Ba₆PdAg₂Au (space group No. 14)
functional: r2SCAN meta-GGA
Ba 5d projected DOS at the Fermi level (states/eV per Ba atom): 0.72
Pd 4d projected DOS at the Fermi level (states/eV per Pd atom): 0.057
Ag 4d projected DOS at the Fermi level (states/eV per Ag atom): 0.016
Au 5d projected DOS at the Fermi level (states/eV per Au atom): 0.026